First-principles data

PET-MAD-S 1.6 (machine-learned potential) gives Zr2TiAg (P42/mmc) (remark: without LO-TO splitting) a top zone-centre optical mode of 244 1/cm.

DFT-r2SCAN predicts that V2Pt3Zn (P4/mmm) has an a of 2.730 Å, a lattice constant c of 11.36 Å, a calculated density of 14.76 g cm⁻³ and an average nearest-neighbor distance of 2.685 Å.